{"compound": "VCrAlB2", "space_group": "Cmcm", "method": "DFT (r2SCAN)", "total magnetic moment [μB per formula unit]": 0.00}
{"compound": "Rb3Ag3Sb2", "space_group": "R-3m, no. 166", "method": "r²SCAN+rVV10", "total magnetic moment [μB per formula unit]": 0.00}
{"compound": "AgGe3S8F48", "space_group": "C2/m, no. 12", "method": "r²SCAN+rVV10", "remark": "the magnetic order is undecided", "total magnetic moment [μB per formula unit]": 1.00}
{"compound": "Zr4TcZn3", "space_group": "P4/mmm, no. 123", "method": "DFT (r2SCAN)", "total magnetic moment [μB per formula unit]": 0.00}
{"compound": "Ti3Tc2Cd", "space_group": "P4/mmm, no. 123", "method": "DFT (r2SCAN)", "total magnetic moment [μB per formula unit]": 0.00}
{"compound": "In2WO6", "space_group": "P212121, no. 19", "method": "hybrid DFT (HSE06)", "total magnetic moment [μB per formula unit]": 0.00}
{"compound": "AlCo2", "space_group": "Fd-3m", "method": "DFT (PBEsol)", "remark": "another spin order may be lower", "total magnetic moment [μB per formula unit]": 2.33}
{"compound": "YBiO3", "space_group": "P4/nmm, no. 129", "method": "DFT (r2SCAN)", "total magnetic moment [μB per formula unit]": 0.00}
{"compound": "ZnTc2O8 (zinc pertechnetate)", "space_group": "P-3, no. 147", "method": "vdW-DF3-opt2", "total magnetic moment [μB per formula unit]": 0.00}
{"compound": "LiNiIn2", "space_group": "Fm-3m, no. 225", "method": "DFT (r2SCAN)", "total magnetic moment [μB per formula unit]": 0.00}
{"compound": "BiNi6O8", "space_group": "Fm-3m, no. 225", "method": "DFT (r2SCAN)", "total magnetic moment [μB per formula unit]": 0.8}
{"compound": "NiAs-type chromium monotelluride", "space_group": "P63/mmc, no. 194", "method": "LDA (VWN)", "total magnetic moment [μB per formula unit]": 3.72}
{"compound": "Cu3RuO4", "space_group": "Cmmm, no. 65", "method": "DFT (r2SCAN)", "total magnetic moment [μB per formula unit]": 0.00}
{"compound": "ScIrSi", "space_group": "Pnma, no. 62", "method": "DFT (r2SCAN)", "total magnetic moment [μB per formula unit]": 0.00}
{"compound": "monoclinic neodymium niobate", "method": "DFT (r2SCAN)", "remark": "4f moments left out", "total magnetic moment [μB per formula unit]": 0.00}
{"compound": "PdTe4", "space_group": "Pmna, no. 53", "method": "r²SCAN+rVV10", "total magnetic moment [μB per formula unit]": 0.00}